DFT results

## Ca<sub>2</sub>AgBiS<sub>4</sub> [P2<sub>1</sub>/m]
r2SCAN results
formation energy from the elements: -1.37 eV atom⁻¹